Simulation summary

Q: What does PBEsol give for Ca1 P2 Pd2 (space group I4/mmm, tetragonal)?
A: The cell volume V is 162.9 Å³ and the number of formula units Z is 2.

Q: What does r²SCAN give for B2 H7 Li1 (space group P4_122, tetragonal)?
A: The cell volume V is 354.8 Å³ and the number of formula units Z is 4.

Task: estimate the PET-OMat-S (machine-learned potential) result for InGaSb2 (space group Cm).
Answer: cell volume V 211.1 Å³, number of formula units Z 2 and volume per atom 26.38 Å³

Task: estimate the AM05 result for rock-salt ScN (space group Fm-3m).
Answer: cell volume V (Z = 4) 89.47 Å³

Task: estimate the r²SCAN result for Co1 P1 Zr2 (space group P2_1/m, monoclinic).
Answer: cell volume V (Z = 2) 133.5 Å³ and volume per atom 16.69 Å³

Task: estimate the PBEsol result for Cd1 In2 O6 Si1 (space group R-3, rhombohedral).
Answer: cell volume V (hexagonal axes) 342.4 Å³ and number of formula units Z 3

Task: estimate the LDA result for Al1 Cu1 Ni1 Pd1 (space group I-4m2, tetragonal).
Answer: cell volume V (8 atoms) 96.38 Å³

Task: estimate the MS0 result for Mo3 Ta1 (space group Fm-3m, cubic).
Answer: cell volume V 255.4 Å³, number of formula units Z 4 and volume per atom 15.96 Å³

Q: What does r²SCAN give for Al1 N1 Zr3 (space group Pm-3m, cubic)?
A: The cell volume V (Z = 1) is 88.45 Å³.

Task: estimate the r²SCAN+rVV10 result for Al1 Cl8 Nb1 (space group C2/m, monoclinic).
Answer: cell volume V 1061 Å³ and number of formula units Z 4

Q: What does PET-OMat-S (machine-learned potential) give for SnSi4C5 (space group I-4m2)?
A: The cell volume V is 230.3 Å³, the number of formula units Z is 2 and the volume per atom is 11.52 Å³.

Task: estimate the r²SCAN result for Lu1 P1 Pd1 (space group Pnma, orthorhombic).
Answer: cell volume V (12 atoms) 204.0 Å³